Calculated properties

Ba3Pt4In2Ga2 [P-3m1] | DFT (r2SCAN) | unit cell volume (11 atoms) 295.0 Å³ | volume per atom 26.82 Å³